Calculated properties

With r²SCAN, we obtain for Pd₃Cu₂Si (Cmmm, #65) an average Bader charge of Pd of -0.42 e, an average Bader charge of Cu of 0.22 e and an average Bader charge of Si of 0.83 e.